First-principles data

## Ge2 La3 Rh1 Sn3 [#189]
DFT-r2SCAN results
unscreened plasma energy of free electrons: 3.04 eV
least unscreened plasma energy over polarisations: 2.43 eV
lowest plasmon: 13.48 eV
sunlight absorbed by an opaque piece: 45 %
daylight through a 10 nm film: 23 %
width of hyperbolic range: 0.00 eV